DFT results

Pb3Ga2I8 [C2/m] by r²SCAN+rVV10 -> electrons per atom (filled shells, I 5p) 5.2, band centre from the valence band top (filled shells, I 5p) -1.78 eV
Ag2Sb3S6 [C2/m] by r2SCAN -> electrons per atom (filled shells, Ag 4d) 9.8, band centre from the Fermi level (filled shells, Ag 4d) -3.79 eV, electrons per atom (filled shells, Sb 5s) 1.9, band centre from the Fermi level (filled shells, Sb 5s) -8.58 eV, electrons per atom (filled shells, Sb 5p) 2.3, electrons per atom (filled shells, S 3p) 4.6
La8Ir3Te4S [R-3m] by r²SCAN+rVV10 -> electrons per atom (filled shells, La 5d) 2.0, band centre from the Fermi level (filled shells, La 5d) -2.87 eV, electrons per atom (filled shells, La 4f) 0.2, band centre from the Fermi level (filled shells, La 4f) -2.34 eV, electrons per atom (filled shells, Ir 5d) 8.1, band centre from the Fermi level (filled shells, Ir 5d) -2.61 eV
Rb8ThMo6O24 [C2/c] by r2SCAN -> electrons per atom (filled shells, Mo 4d) 3.5, band centre from the valence band top (filled shells, Mo 4d) -3.17 eV, electrons per atom (filled shells, O 2p) 4.8, band centre from the valence band top (filled shells, O 2p) -1.50 eV
LaPd2Ge3 [I4/mmm] by r2SCAN -> electrons per atom (filled shells, Ge 4s) 1.4, band centre from the Fermi level (filled shells, Ge 4s) -8.73 eV, electrons per atom (filled shells, Ge 4p) 2.7, band centre from the Fermi level (filled shells, Ge 4p) -3.17 eV
Ag2Au3 [P-1] by r2SCAN -> electrons per atom (filled shells, Ag 4d) 9.9, band centre from the Fermi level (filled shells, Ag 4d) -4.65 eV, electrons per atom (filled shells, Au 5d) 9.8, band centre from the Fermi level (filled shells, Au 5d) -4.31 eV
V3Ru4Ga [Pmmm] by r2SCAN -> electrons per atom (filled shells, Ga 4p) 2.3, band centre from the Fermi level (filled shells, Ga 4p) -4.19 eV
Y2SnSi [Amm2] by r2SCAN -> electrons per atom (filled shells, Y 4d) 2.2, band centre from the Fermi level (filled shells, Y 4d) -2.01 eV, electrons per atom (filled shells, Sn 5s) 1.3, band centre from the Fermi level (filled shells, Sn 5s) -7.97 eV, electrons per atom (filled shells, Sn 5p) 2.9, band centre from the Fermi level (filled shells, Sn 5p) -2.81 eV
Hf4C2BiS [P-6m2] by r2SCAN -> electrons per atom (filled shells, Hf 5d) 3.0, band centre from the Fermi level (filled shells, Hf 5d) -3.84 eV, electrons per atom (filled shells, C 2p) 3.3, band centre from the Fermi level (filled shells, C 2p) -4.07 eV, electrons per atom (filled shells, Bi 6s) 1.7, band centre from the Fermi level (filled shells, Bi 6s) -11.87 eV
Ca2Pt4Ga3Al [P-4m2] by r2SCAN -> electrons per atom (filled shells, Al 3p) 2.1, band centre from the Fermi level (filled shells, Al 3p) -3.90 eV
HgThV2O8 [I-4m2] by r2SCAN -> electrons per atom (filled shells, Hg 5d) 9.9, band centre from the valence band top (filled shells, Hg 5d) -4.18 eV, electrons per atom (filled shells, Th 6d) 1.3, band centre from the valence band top (filled shells, Th 6d) -2.75 eV, electrons per atom (filled shells, Th 5f) 0.6, band centre from the valence band top (filled shells, Th 5f) -1.73 eV
C6H6CaCl2N2O [Pc] by r²SCAN+rVV10 -> electrons per atom (filled shells, H 1s) 0.6, band centre from the valence band top (filled shells, H 1s) -5.60 eV, electrons per atom (filled shells, Cl 3p) 5.8, band centre from the valence band top (filled shells, Cl 3p) -0.77 eV
V6CrGe [Amm2] by r2SCAN -> electrons per atom (filled shells, V 3d) 4.0, band centre from the Fermi level (filled shells, V 3d) -1.44 eV, electrons per atom (filled shells, Cr 3d) 5.2, band centre from the Fermi level (filled shells, Cr 3d) -1.53 eV, electrons per atom (filled shells, Ge 4s) 1.3, band centre from the Fermi level (filled shells, Ge 4s) -9.72 eV
Sc4GaAl3 [R-3m] by r2SCAN -> electrons per atom (filled shells, Al 3p) 2.3, band centre from the Fermi level (filled shells, Al 3p) -2.77 eV
La6ScZn2 [C2/m] by r2SCAN -> electrons per atom (filled shells, La 5d) 2.5, band centre from the Fermi level (filled shells, La 5d) -1.04 eV, electrons per atom (filled shells, La 4f) 0.1, band centre from the Fermi level (filled shells, La 4f) -0.69 eV, electrons per atom (filled shells, Sc 3d) 1.7, band centre from the Fermi level (filled shells, Sc 3d) -1.02 eV
YAgSi [P21/m] by r2SCAN -> electrons per atom (filled shells, Y 4d) 2.1, band centre from the Fermi level (filled shells, Y 4d) -2.67 eV, electrons per atom (filled shells, Ag 4d) 9.7, band centre from the Fermi level (filled shells, Ag 4d) -5.58 eV, electrons per atom (filled shells, Si 3p) 3.4, band centre from the Fermi level (filled shells, Si 3p) -2.66 eV
CsSbTe2 [P21/c] by r²SCAN+rVV10 -> electrons per atom (filled shells, Cs 5p) 6.0, band centre from the valence band top (filled shells, Cs 5p) -8.58 eV, electrons per atom (filled shells, Sb 5s) 1.8, band centre from the valence band top (filled shells, Sb 5s) -8.83 eV, electrons per atom (filled shells, Sb 5p) 2.9, electrons per atom (filled shells, Te 5s) 1.8
GdCuSi [P63/mmc] by r2SCAN -> electrons per atom (filled shells, Si 3p) 3.4, band centre from the Fermi level (filled shells, Si 3p) -2.34 eV
Mn2Fe5AlB2 [P4/mbm] by r2SCAN -> electrons per atom (filled shells, B 2p) 2.8, band centre from the Fermi level (filled shells, B 2p) -4.55 eV
La2Pt3CuZn4 [P-4m2] by r2SCAN -> electrons per atom (filled shells, Cu 3d) 9.8, band centre from the Fermi level (filled shells, Cu 3d) -2.98 eV, electrons per atom (filled shells, Zn 3d) 10, band centre from the Fermi level (filled shells, Zn 3d) -7.42 eV
C5H3N2S2 [P21] by r²SCAN+rVV10 -> electrons per atom (filled shells, S 3p) 3.4, band centre from the valence band top (filled shells, S 3p) -5.27 eV
Zr2PSe2 [R-3m] by r²SCAN+rVV10 -> electrons per atom (filled shells, Zr 4d) 2.9, electrons per atom (filled shells, P 3p) 3.9, band centre from the Fermi level (filled shells, P 3p) -4.11 eV, electrons per atom (filled shells, Se 4p) 4.4, band centre from the Fermi level (filled shells, Se 4p) -2.96 eV
CaPb2As2 [R-3m] by r²SCAN+rVV10 -> electrons per atom (filled shells, Pb 6s) 1.8, band centre from the Fermi level (filled shells, Pb 6s) -8.70 eV, electrons per atom (filled shells, Pb 6p) 2.0, electrons per atom (filled shells, As 4s) 1.7, band centre from the Fermi level (filled shells, As 4s) -11.12 eV, electrons per atom (filled shells, As 4p) 4.1
Rb3Ca2F7 [I4/mmm] by r2SCAN -> electrons per atom (filled shells, Rb 4p) 6.0, band centre from the valence band top (filled shells, Rb 4p) -7.21 eV, electrons per atom (filled shells, F 2p) 5.8, band centre from the valence band top (filled shells, F 2p) -0.75 eV